DFT results

1. Co2 Se3 (P21/m): DFT-PBEsol unit cell volume 162.2 Å³, number of atoms in the cell 10
2. Na1 O6 Sc1 Sn2 (P4/mmm): r²SCAN+rVV10 unit cell volume 124.8 Å³, number of formula units Z 1
3. Au3 Br6 Cs1 Li2 (C2/m): r²SCAN+SOC unit cell volume (Z = 2) 800.0 Å³, volume per atom 33.33 Å³
4. Mo2 Ni3 Si3 Tc1 (Pnma): DFT (r2SCAN) volume of the conventional unit cell 446.4 Å³, number of atoms in the cell 36
5. Na2 O1 Sb2 Ti2 (I4/mmm): HSE06+D3 unit cell volume (Z = 2) 266.7 Å³, volume per atom 19.05 Å³
6. La2AlIn3Te6 (Cm): PET-OMat-S (machine-learned potential) unit cell volume (24 atoms) 852.5 Å³, volume per atom 35.52 Å³
7. Ga1 Ge1 Ti1 (I41/amd): DFT (r2SCAN) cell volume (Z = 8) 379.9 Å³, volume per atom 15.83 Å³
8. Al1 Co1 Mn1 Rh1 (F-43m): DFT (LDA) unit cell volume 190.4 Å³, number of atoms in the cell 16
9. Bi2 O2 Te1 (I4/mmm): DFT-PBEsol unit-cell volume (Z = 2) 198.7 Å³
10. spinel CdGa2O4: PET-OMAD-S (machine-learned potential) volume of the conventional unit cell 642.8 Å³, number of atoms in the cell 56
11. GaAl2BSb4 (Pmm2): MACE-MPA-0 (machine-learned potential) volume of the unit cell 214.0 Å³, number of atoms in the cell 8
12. Co1 Ni3 Ta1 Zr1 (R3m): EAM (force field) volume of the conventional unit cell (hexagonal axes, 18 atoms) 236.4 Å³
13. Cd2Sn2S3Se (R3m): MS-PBEl conventional cell volume (hexagonal axes) 561.2 Å³, number of formula units Z 3
14. Mo1 N3 Y1 (P21/m): hybrid DFT (HSE06) unit-cell volume 152.1 Å³, number of formula units Z 2, volume per atom 15.21 Å³
15. Ba2 Fe1 O3 (Immm): r²SCAN-L cell volume 204.7 Å³, number of formula units Z 2, volume per atom 17.06 Å³
16. Al1 Ga4 In1 N6 (P3m1): MACE-MPA-0 (machine-learned potential) volume of the unit cell 146.1 Å³, number of formula units Z 1